DFT-r2SCAN run on PdCuGa₆ (C2/m) finished: resistivity times mean free path along worst axis = 13.8 ×10⁻¹⁶ Ω m²